Calculated properties

MoW2S4Se2 (space group #8)
functional: PBE+D3(BJ)
volume of the conventional unit cell: 326.2 Å³
number of formula units Z: 2
volume per atom: 18.12 Å³